Computed values

* SrIrCuAl5 intermetallic (space group Imm2, No. 44): DFT-r2SCAN (ρλ)_max (worst transport axis) 24.5 ×10⁻¹⁶ Ω m²
* CaAuBi intermetallic (space group F-43m, No. 216), p-type conduction: HSE06+SOC thermopower S with 1e+18 carriers/cm³ at 600 K -65 μV/K, thermopower S with 1e+19 carriers/cm³ at 600 K -65 μV/K, thermopower S with 1e+20 carriers/cm³ at 600 K -61 μV/K, thermopower S with 1e+21 carriers/cm³ at 600 K 22 μV/K
* Sr2GeAl7 (space group P-4m2, No. 115): DFT-PBEsol phonon-limited basal-plane resistivity at 300 K 18.80 μΩ-cm, EPC constant λ 0.441, mean free path le of conduction electrons at 300 K 7.893 nm
* Ba3Sr6Ag (space group P21/m): DFT-r2SCAN mean Bader atomic volume of barium 61.1 Å³, mean Bader atomic volume of strontium 50.5 Å³, mean Bader atomic volume of silver 54.3 Å³